Calculated properties

Y-Fe-Ga compound Y₃Fe₇Ga₂ (No. 166)
functional: DFT (r2SCAN)
elastic stiffness C11: 182 GPa
elastic stiffness C12: 51.1 GPa
elastic stiffness C13: 53.1 GPa
elastic stiffness C33: 207 GPa
elastic stiffness C44: 64.2 GPa
elastic stiffness C14: 6.3 GPa

CuTiF6 (P-1)
functional: DFT (r2SCAN)
elastic stiffness C11: 56.4 GPa
elastic stiffness C12: -12.1 GPa
elastic stiffness C13: 22.9 GPa
elastic stiffness C22: 44.9 GPa
elastic stiffness C23: 22.5 GPa
elastic stiffness C33: 88.5 GPa